r2SCAN gives Sc6PtAs2Se3 (space group C2/m) an interband ε$_{2}$ at 3 eV of 8.0 and an interband ε$_{2}$ at 5 eV of 10.
r2SCAN gives In12 La3 Y1 (space group P4/mmm, No. 123) an interband ε$_{2}$ at 3 eV of 7.5 and an interband ε$_{2}$ at 5 eV of 8.0.
r2SCAN+rVV10 predicts that Ba6 Br3 P1 Se2 (space group C2/m, No. 12) has an interband ε$_{2}$ at 0.5 eV of 0.33, an interband ε$_{2}$ at 0.75 eV of 0.31, an interband ε$_{2}$ at 1 eV of 0.43, an interband ε$_{2}$ at 1.25 eV of 0.32, an interband ε$_{2}$ at 1.5 eV of 0.24 and an interband ε$_{2}$ at 2 eV of 0.18.
r2SCAN gives Hf3 Mn2 Pt1 (space group P4/mmm, No. 123) an interband ε$_{2}$ at 0.5 eV of 25, an interband ε$_{2}$ at 0.75 eV of 29, an interband ε$_{2}$ at 1 eV of 32, an interband ε$_{2}$ at 1.25 eV of 38, an interband ε$_{2}$ at 1.5 eV of 31 and an interband ε$_{2}$ at 2 eV of 23.
r2SCAN predicts that Bi2 Ge1 Ti6 (space group P$\bar{6}$2m, No. 189) has an interband ε$_{2}$ at 3 eV of 14 and an interband ε$_{2}$ at 5 eV of 10.
r2SCAN+U predicts that Ce1 Cu3 F12 Li4 (space group Im$\bar{3}$, No. 204) has an interband ε$_{2}$ at 0.5 eV of 0.00, an interband ε$_{2}$ at 0.75 eV of 0.00, an interband ε$_{2}$ at 1 eV of 0.00, an interband ε$_{2}$ at 1.25 eV of 0.00, an interband ε$_{2}$ at 1.5 eV of 0.00 and an interband ε$_{2}$ at 2 eV of 0.05.
r2SCAN predicts that BiIn2WO8 (space group Cmmm) has an interband ε$_{2}$ at 3 eV of 2.2 and an interband ε$_{2}$ at 5 eV of 6.4.
r2SCAN gives Nd1 Rh3 Si2 (space group Imma, No. 74) an interband ε$_{2}$ at 0.5 eV of 25, an interband ε$_{2}$ at 0.75 eV of 48, an interband ε$_{2}$ at 1 eV of 35, an interband ε$_{2}$ at 1.25 eV of 26, an interband ε$_{2}$ at 1.5 eV of 28 and an interband ε$_{2}$ at 2 eV of 23.
r2SCAN predicts that Mo2P (space group P21/m) has an interband ε$_{2}$ at 3 eV of 24 and an interband ε$_{2}$ at 5 eV of 12.
r2SCAN+rVV10 gives Rh1 Sn1 Te4 (space group C2/m, No. 12) an interband ε$_{2}$ at 0.5 eV of 26, an interband ε$_{2}$ at 0.75 eV of 17, an interband ε$_{2}$ at 1 eV of 12, an interband ε$_{2}$ at 1.25 eV of 14, an interband ε$_{2}$ at 1.5 eV of 13 and an interband ε$_{2}$ at 2 eV of 19.
r2SCAN predicts that Au2 Sb3 (space group R$\bar{3}$m, No. 166) has an interband ε$_{2}$ at 3 eV of 5.5 and an interband ε$_{2}$ at 5 eV of 2.5.
r2SCAN predicts that C1 Hf4 O1 (space group P2$_{1}$/c, No. 14) has an interband ε$_{2}$ at 0.5 eV of 43, an interband ε$_{2}$ at 0.75 eV of 31, an interband ε$_{2}$ at 1 eV of 28, an interband ε$_{2}$ at 1.25 eV of 25, an interband ε$_{2}$ at 1.5 eV of 21 and an interband ε$_{2}$ at 2 eV of 13.
r2SCAN gives Cu1 Ir1 Ti2 (space group Cmcm, No. 63) an interband ε$_{2}$ at 0.5 eV of 46, an interband ε$_{2}$ at 0.75 eV of 41, an interband ε$_{2}$ at 1 eV of 47, an interband ε$_{2}$ at 1.25 eV of 40, an interband ε$_{2}$ at 1.5 eV of 30 and an interband ε$_{2}$ at 2 eV of 18.
r2SCAN gives Au1 P1 Se2 Y4 (space group P2/m, No. 10) an interband ε$_{2}$ at 0.5 eV of 47, an interband ε$_{2}$ at 0.75 eV of 35, an interband ε$_{2}$ at 1 eV of 18, an interband ε$_{2}$ at 1.25 eV of 10, an interband ε$_{2}$ at 1.5 eV of 8.0 and an interband ε$_{2}$ at 2 eV of 4.9.
r2SCAN gives Y2NiCu (space group P21/m) an interband ε$_{2}$ at 3 eV of 9.5 and an interband ε$_{2}$ at 5 eV of 5.1.
r2SCAN gives Au3 La4 Ni1 (space group Pmm2, No. 25) an interband ε$_{2}$ at 0.5 eV of 68, an interband ε$_{2}$ at 0.75 eV of 40, an interband ε$_{2}$ at 1 eV of 29, an interband ε$_{2}$ at 1.25 eV of 25, an interband ε$_{2}$ at 1.5 eV of 21 and an interband ε$_{2}$ at 2 eV of 13.